{"formula": "AlB2-type NbB2", "xc": "HISS", "unit cell volume (3 atoms) [Å³]": 27.06}
{"formula": "nickel telluride NiTe2", "sg": "P63/mmc", "xc": "LDA", "unit cell volume (Z = 2) [Å³]": 135.6, "volume per atom [Å³]": 22.61}
{"formula": "ruthenium zinc nitride Ru3ZnN", "sg": "Pm-3m", "xc": "PET-OMat-S (machine-learned potential)", "unit cell volume [Å³]": 64.12, "number of formula units Z": 1, "volume per atom [Å³]": 12.82}
{"formula": "intermetallic Sc4Ir2Rh", "sg": "R-3m", "xc": "GGA-PBEsol", "unit cell volume (hexagonal axes, 21 atoms) [Å³]": 381.0}
{"formula": "strontium magnesium titanium oxide SrMg2Ti2O7", "sg": "P1", "xc": "r²SCAN", "unit cell volume (24 atoms) [Å³]": 267.3, "volume per atom [Å³]": 11.14}
{"formula": "LiAgGa", "sg": "P-6m2", "xc": "r²SCAN", "unit cell volume [Å³]": 49.23, "number of atoms in the cell": 3}
{"formula": "intermetallic ZrIrCuAl", "sg": "F-43m", "xc": "HSE", "unit cell volume (16 atoms) [Å³]": 248.5}
{"formula": "AuCu2AsS4", "sg": "P-42m", "xc": "PW91", "unit cell volume [Å³]": 164.0, "number of atoms in the cell": 8}